## rhombohedral Ag₂MgC₂O₆ (R-3)
GGA-PBEsol results
volume of the conventional unit cell (hexagonal axes): 359.8 Å³
number of formula units Z: 3

## skutterudite CoAs3 (Im-3)
r2SCAN-L results
volume of the conventional unit cell: 562.9 Å³
number of formula units Z: 8

## orthorhombic InBN₂ (Cmm2)
optB88-vdW results
volume of the conventional unit cell: 115.6 Å³
number of formula units Z: 2
volume per atom: 14.45 Å³

## LiGaS2 (R3m)
PET-OMat-S (machine-learned potential) results
volume of the conventional unit cell (hexagonal axes, 12 atoms): 246.6 Å³

## cubic TaNbMoRh (F-43m)
mBEEF results
volume of the conventional unit cell (Z = 4): 254.2 Å³
volume per atom: 15.89 Å³

## FePI (Pmn21)
SevenNet-0 (machine-learned potential) results
volume of the conventional unit cell: 109.3 Å³
number of formula units Z: 2

## Bi8SeS5Te6 (Pm)
PET-OMat-S+D3(BJ) (machine-learned potential) results
volume of the conventional unit cell: 590.9 Å³
number of atoms in the cell: 20
volume per atom: 29.55 Å³

## trigonal SrCaAu₂Zn₂ (P-3m1)
SevenNet-0 (machine-learned potential) results
volume of the conventional unit cell (6 atoms): 142.7 Å³

## orthorhombic Sc₂₃Al₄₀SbO₉₆ (C222)
r2SCAN meta-GGA results
volume of the conventional unit cell (Z = 2): 3197 Å³

## YSeCl (Pmmn)
r2SCAN+D3(BJ) results
volume of the conventional unit cell: 170.9 Å³
number of atoms in the cell: 6

## hexagonal EuCuSb (P6₃/mmc)
r2SCAN+rVV10 results
volume of the conventional unit cell: 144.8 Å³
number of atoms in the cell: 6

## NiCuAl2 (P4mm)
PET-OMat-S (machine-learned potential) results
volume of the conventional unit cell (4 atoms): 52.13 Å³